[r2SCAN meta-GGA] Pd6Au2Ga (P42/mnm, tetragonal): volume of the unit cell (18 atoms) = 278.1 Å³
[SevenNet-0 (machine-learned potential)] SnGe6Si (P3m1, trigonal): volume of the unit cell = 197.4 Å³, number of formula units Z = 1, volume per atom = 24.68 Å³
[HSE06 hybrid DFT] neodymium hafnate pyrochlore: volume of the unit cell = 1213 Å³, number of atoms in the cell = 88
[GFN1-xTB (tight binding)] Cu (Fm-3m): volume of the unit cell (4 atoms) = 55.92 Å³, volume per atom = 13.98 Å³
[DFT (PBEsol)] LiCa2AlSe4 (I-4, tetragonal): volume of the unit cell (Z = 2) = 448.1 Å³
[r2SCAN meta-GGA] Mn2BiSb (Pmmn): volume of the unit cell (8 atoms) = 183.6 Å³, volume per atom = 22.95 Å³
[MACE-MPA-0 (machine-learned potential)] Ni3AuSn2 (P-3m1, trigonal): volume of the unit cell = 90.97 Å³, number of atoms in the cell = 6, volume per atom = 15.16 Å³
[DFT (PBEsol)] GaAlP2 (P3m1, trigonal): volume of the unit cell = 162.2 Å³, number of formula units Z = 2
[DFT-LDA] ScIn2GaN4 (R-3m): volume of the unit cell (hexagonal axes) = 268.3 Å³, number of formula units Z = 3
[rVV10] BiSb3S6 (Cm, monoclinic): volume of the unit cell (20 atoms) = 529.0 Å³
[DFT (PBEsol)] cesium silver antimony chloride double perovskite (Fm-3m, cubic): volume of the unit cell (Z = 4) = 1179 Å³
[DFT (PBEsol)] Sc2Co3Ga (P63/mmc, hexagonal): volume of the unit cell = 162.9 Å³, number of formula units Z = 2
[Tersoff (force field)] low cristobalite (silica): volume of the unit cell = 183.7 Å³, number of atoms in the cell = 12
[MACE-MPA-0 (machine-learned potential)] CrMoO6 (P4/mmm, tetragonal): volume of the unit cell = 109.3 Å³, number of atoms in the cell = 8
[MACE-MPA-0+D3(BJ) (machine-learned potential)] In2LuAlS6 (R3, rhombohedral): volume of the unit cell (hexagonal axes, Z = 3) = 623.3 Å³
[DFT (PBEsol)] RbY2TlS4 (P-6m2, hexagonal): volume of the unit cell (Z = 1) = 205.5 Å³, volume per atom = 25.69 Å³